First-principles data

BaCaSTe in P21/m | r²SCAN | mean separation ⟨d⟩ between sulfur and its 6 closest neighbors: 3.095 angstrom